Computed values

Q: What does DFT-r2SCAN give for Mg2Pd4Pt2P in I4/mmm?
A: The calculated band gap with spin-orbit coupling is 0.00 eV.

Task: estimate the r²SCAN+rVV10 result for C₁₁H₁₇NO₆ in P2₁.
Answer: nearest neighbours (C–H) 1.09 Å, nearest neighbours (C–O) 1.21 Å and nearest neighbours (C–N) 1.36 Å

Q: What does r²SCAN+rVV10 give for the rubidium copper chloride Rb₃Cu₂Cl₇ in Ccce?
A: The magnetic moment is 0.00 μB/atom.

Q: What does DFT-r2SCAN give for MgGaAl6 in Amm2?
A: The states at the Fermi level per eV per atom of its element (Ga 4s) is 0.085, the states at the Fermi level per eV per atom of its element (Ga 4p) is 0.25 and the states at the Fermi level per eV per atom of its element (Al 3p) is 0.24.

Q: What does r²SCAN+rVV10 give for the scandium germanide Sc₅Ge₃ in P6₃/mcm?
A: The density is 4.61 g/cm³, the energy above competing phases is -111 meV/atom, the cohesive energy is 5.10 eV/atom and the states at Fermi level is 0.54 per eV per atom.

Task: estimate the DFT-r2SCAN result for As₂NZr₆ in C2/m.
Answer: elastic constant (C46) 12.5 GPa

Task: estimate the DFT-PBEsol result for the radium bismuth oxide RaBi₂O₆ in P3̄1m.
Answer: lowest optical phonon at the zone centre (negative if imaginary) 70.10 cm⁻¹, mean electronic relative permittivity 4.399 and long-wavelength refractive index (mean over directions) 2.097

Task: estimate the DFT-r2SCAN result for La4Zn4Al3In in Pm (-2.25% uniaxial strain along [100]).
Answer: lattice constant a 7.577 Å, lattice constant b 4.710 Å, lattice constant c 7.886 Å, density 5.978 g/cm³, mean distance to the nearest neighbour 2.849 Å and shortest distance from In to its first shell of neighbours 2.742 Å

Q: What does DFT-r2SCAN give for the copper vanadium oxide CuVO₃ in R3̄c?
A: The density is 5.65 g/cm³, the cohesive energy is 5.21 eV/atom and the states at Fermi level is 0.356 per eV per atom.

Q: What does r²SCAN+rVV10 give for the silver osmium chloride AgOsCl₅ in C2/c?
A: The sizes of spin moments (with spin-orbit coupling, Os) is 1.01 μB.

Task: estimate the r²SCAN+rVV10 result for the nickel platinum telluride NiPt₂Te₆ in C2/m.
Answer: electrons per atom (filled shells, Ni 3d) 8.8, band centre from the Fermi level (filled shells, Ni 3d) -2.69 eV, electrons per atom (filled shells, Pt 5d) 8.8, band centre from the Fermi level (filled shells, Pt 5d) -4.29 eV, electrons per atom (filled shells, Te 5s) 1.9 and band centre from the Fermi level (filled shells, Te 5s) -11.78 eV

Q: What does DFT-r2SCAN give for the Sc-Cu compound Sc₃Cu₂ in P4/mmm?
A: The elastic constant (C11) is 132 GPa, the elastic constant (C12) is 58.0 GPa, the elastic constant (C13) is 56.2 GPa, the elastic constant (C33) is 129 GPa, the elastic constant (C44) is 48.9 GPa and the elastic constant (C66) is 43.0 GPa.